Crystal, Symmetry, Functional, net magnetization [μB/atom]
MgBeS2, I-42d, r2SCAN+rVV10, 0.0
rhombohedral Pd3AuBi6Sb2, R-3, r2SCAN+rVV10, 0.0